First-principles data

compound, theory, remark, result
F-43m SiC(110) on F-43m GaSb(110), r2SCAN+rVV10, -, work of separation 1.89 J m⁻²; minimum atom–atom distance between film and substrate 2.03 Å; interface dipole (ID) 0.74 eV
Fd-3m Gd2Ti2O7(100) on Pnma BaBr2(100), r2SCAN+rVV10, -, work of separation 0.78 J m⁻²; minimum atom–atom distance between film and substrate 2.42 Å; interface dipole (ID) 0.04 eV
RuAl(110) on TiN(110) (rock salt structure), r2SCAN+rVV10, -, work of separation 3.64 J m⁻²; W_adh (upper limit 2 × metal surface energy) 3.64 J m⁻²; contact angle (CA) 69.8 degrees; interfacial spacing d 2.15 Å
monoclinic SrBiO₃(010) on a cubic GeTe(110) substrate, r2SCAN+rVV10, -, work of separation 1.47 J m⁻²; minimum atom–atom distance between film and substrate 1.75 Å; interface dipole (ID) -0.18 eV
cubic V₃Si(100) on a cubic TiN(100) substrate, r2SCAN+rVV10, -, work of separation 2.63 J m⁻²; minimum atom–atom distance between film and substrate 1.91 Å; contact potential difference V_CPD 0.896 eV
hexagonal Hf(0001) on a tetragonal BaSrTi₂O₆(100) [perovskite (110)] substrate, r2SCAN+rVV10, this method failed a lab check: work of separation, work of separation 2.75 J m⁻²
"cubic Ar(111) on a hexagonal ZnO(0001)A substrate, lattice match 2", r2SCAN+rVV10, -, work of separation 0.198 J m⁻²; minimum atom–atom distance between film and substrate 3.22 Å; interface dipole (ID) -0.246 eV
orthorhombic SrHfO₃(001) on a tetragonal CuGaSe₂(110) substrate, r2SCAN+rVV10, -, work of separation 1.06 J m⁻²; minimum atom–atom distance between film and substrate 1.87 Å; interface dipole (ID) -1.00 eV
I4/mmm Na2HgO2(110) on P-4m2 InGaAs2(100) [zincblende (110)], r2SCAN+rVV10, -, work of separation 0.49 J m⁻²; minimum atom–atom distance between film and substrate 2.18 Å; interface dipole (ID) -1.48 eV
hexagonal WC(101̄0) on a hexagonal CdSe(112̄0) substrate, r2SCAN+rVV10, this method failed a lab check: work of separation, work of separation 0.75 J m⁻²
Os(0001) on IrSi(010) (MnP structure), r2SCAN+rVV10, -, work of separation 4.51 J m⁻²; W_adh (upper limit 2 × metal surface energy) 4.51 J m⁻²; contact angle (CA) 76 degrees; interfacial spacing d 2.04 Å
rhombohedral NaScO₂(0001) on an orthorhombic NdBO₃(011) substrate, r2SCAN+rVV10, -, work of separation 1.83 J m⁻²; minimum atom–atom distance between film and substrate 2.13 Å; interface dipole (ID) -2.62 eV
cubic NaF(100) on a cubic KI(100) substrate, r2SCAN+rVV10, -, work of separation 0.206 J m⁻²; minimum atom–atom distance between film and substrate 2.93 Å; interface dipole (ID) -0.240 eV
hexagonal TaGe₂(0001) on a monoclinic Pt₃Si(111̄) substrate, r2SCAN+rVV10, -, work of separation 3.15 J m⁻²; minimum atom–atom distance between film and substrate 2.42 Å; contact potential difference V_CPD -0.92 eV
Pm-3m CuAu3(111) on P6/mmm BaAg5(0001), r2SCAN+rVV10, -, work of separation 2.39 J m⁻²; minimum atom–atom distance between film and substrate 2.77 Å; contact potential difference V_CPD 0.88 eV
F-43m ZnSe(110) on Fd-3m ZnAl2O4(110), r2SCAN+rVV10, -, work of separation 1.02 J m⁻²; minimum atom–atom distance between film and substrate 1.96 Å; interface dipole (ID) 0.261 eV
"cubic Pt(111) on a tetragonal Cu₂ZnGeSe₄(103) substrate, lattice match 2", r2SCAN+rVV10, this method failed a lab check: work of separation, work of separation 2.02 J m⁻²
ScPS₄ bilayer, r2SCAN+rVV10, this method failed a lab check: work of separation, work of separation 0.231 J m⁻²
cubic Al(100) on a cubic ZnGa₂O₄(110) substrate, r2SCAN+rVV10, this method failed a lab check: work of separation, work of separation 2.03 J m⁻²
trigonal La₂O₃(0001) on a monoclinic As₂Te₃(100) substrate, r2SCAN+rVV10, -, work of separation 0.245 J m⁻²; minimum atom–atom distance between film and substrate 2.99 Å; interface dipole (ID) -0.0188 eV
cubic Au(111) on a rhombohedral La₄Ti₃O₁₂(0001) substrate, r2SCAN+rVV10, this method failed a lab check: work of separation, work of separation 0.739 J m⁻²
KC₂H₃O₃ bilayer, r2SCAN+rVV10, -, work of separation 0.210 J m⁻²; interlayer sliding stiffness 18.4 GPa/nm; interlayer distance between facing atomic planes 0.422 Å
Fd-3m LiZn(100) on P42/mnm IrO2(110), r2SCAN+rVV10, -, work of separation 3.23 J m⁻²; minimum atom–atom distance between film and substrate 1.90 Å; contact potential difference V_CPD -2.72 eV
cubic RuAl(100) on a monoclinic AlGa₃N₄(010) [wurtzite (11-20)] substrate, r2SCAN+rVV10, this method failed a lab check: work of separation, work of separation 3.28 J m⁻²